DFT results

r²SCAN with spin–orbit coupling gives α-BaZn2As2 [No. 62] (remark: The undoped crystal's own electrons and holes change the coefficient by 10 μV/K or more up to 10¹⁸ per cm³ at 600 K and up to 10¹⁹ at 900 K, and the second set's often at heavier doping and lower temperature too. Those values, of which some even have their sign reversed, hang on the gap, and on giving electrons and holes the same relaxation time. r2SCAN usually makes a gap too narrow. HSE06 gives these bands a gap of 0.72 eV) an undoped electrical conductivity over relaxation time at 300 K of 0.00010 ×10¹⁸ per Ω m s, an undoped electrical conductivity over relaxation time at 600 K of 0.031 ×10¹⁸ per Ω m s and an undoped electrical conductivity over relaxation time at 900 K of 0.28 ×10¹⁸ per Ω m s. v2-sregTM predicts that Gd2MnFe2 [Immm] (at 2.5 GPa) (remark: doubtful: the cells may be in different spin or electronic states, so their differences needn't come from the stated change) has an electronic DOS in a window of about ±0.2 eV centered on the Fermi energy of 1.082 states/eV per atom, a spin polarization ratio near the Fermi energy of 1.52 % and a largest local magnetic moment (spin contribution) of 6.983 Bohr magnetons. r2SCAN gives CoIr4 [No. 166] a K0 of 337 GPa. r2SCAN gives Sr2NiRhZn6 [No. 225] a heat of formation of -0.3 eV atom⁻¹. r2SCAN gives the (110) face of PrRu4Sb12 [No. 204] (Sb-terminated, with 2 Sb beneath and, on the other side, terminated by 2 Sb, with Ru2Sb2 beneath) an average surface energy of 1.03 J m⁻² and an average of the principal surface stresses (mean of both faces, tension positive) of 0.2 N/m. r²SCAN with spin–orbit coupling predicts that ThOs4As12 [No. 204] has a SOC-induced valence-band spin splitting of 0.00 meV, a valence-band spin-splitting strength αv of 0.00 eV Å, a spin splitting of the conduction band of 0.00 meV and a k-linear conduction-band spin-splitting coefficient of 0.00 eV Å. r2SCAN gives Zr5W [No. 8] a CIELAB lightness of 78, a CIELAB a* of 1, a yellowness (b*) of 3 and a C*ab of 3. r2SCAN predicts that Sc2IrCu [No. 123] has a Vzz(Sc) of -0.72 ×10²¹ V/m², an EFG asymmetry (Sc) of 0.00, a Sc NQCC (absolute value) of 3.81 MHz, a highest NQR transition frequency for Sc of 0.816 MHz, a Vzz(Cu) of 1.12 ×10²¹ V/m² and an EFG asymmetry (Cu) of 0.00. r²SCAN+rVV10 gives In3Sn2Bi2 [Immm] a Drude plasma frequency of 7.52 eV, an RMS Fermi velocity of 11.1 ×10⁵ m/s, a λ × ρ0 of 10.4 ×10⁻¹⁶ Ω m², a plasma frequency along the direction where it is lowest of 6.94 eV, a maximum Drude plasma frequency of 7.86 eV and a product of resistivity and electron mean free path along the most favourable axis of 9.40 ×10⁻¹⁶ Ω m². HSE06 with spin-orbit coupling where it matters, at 300 K predicts that A-type dipraseodymium trioxide (remark: without spin-orbit coupling) has an electron density-of-states effective mass (HSE06) of 1.24 m₀. r2SCAN gives Sr5Si2Bi [I4/mcm] an energy above the ground-state hull of 0.0 meV/atom, a cohesive energy of the solid of 3.29 eV atom⁻¹, a density of 4.29 g cm⁻³ and a SOC-corrected formation energy of -0.706 eV atom⁻¹. PBEsol gives Pd2In2Sn [No. 164] a ρ0λ within the basal plane of 14.41 10⁻¹⁶ Ω m², a ρ0 × λ (∥ c) of 28.66 10⁻¹⁶ Ω m², a ν (Hill average) of 0.339, a longitudinal wave velocity of the polycrystalline aggregate of 4.092 km s⁻¹, a transverse elastic wave velocity in the polycrystal of 2.017 km s⁻¹ and a θD from elastic constants of 248.8 K. r2SCAN gives Na4Sc3VSe8 [No. 166] an average Bader charge of Na of 0.86 e, an average Bader charge of Sc of 1.82 e, an average Bader charge of V of 1.47 e and an average Bader charge of Se of -1.29 e. HSE06 with spin–orbit coupling predicts that Al0.0625Ga0.9375N/In0.25Ga0.75N, coherently strained to (0001)-oriented ZnO has a ΔEc (In0.25Ga0.75N relative to Al0.0625Ga0.9375N) of -0.638 eV, a theoretical Eg(Al0.0625Ga0.9375N) of 3.141 eV and a theoretical Eg(In0.25Ga0.75N) of 2.291 eV. r²SCAN+U+rVV10 predicts that InCrF6 [C2/m] has a Pugh ratio (K/G) of 1.90, a longitudinal wave speed cL of 4.61 km s⁻¹, a vt of 2.57 km s⁻¹, a mean sound velocity vm of 2.86 km s⁻¹, a ΘD of 366 K and a minimal lattice thermal conductivity (k_min) of 1.0 W/(m·K). r2SCAN gives La2Ir4AgGe3 [No. 115] an interband contribution to ε2 at 0.5 eV of 45, an interband contribution to ε2 at 0.75 eV of 29, an interband contribution to ε2 at 1 eV of 23, an interband contribution to ε2 at 1.25 eV of 30, an interband contribution to ε2 at 1.5 eV of 27 and an interband contribution to ε2 at 2 eV of 20.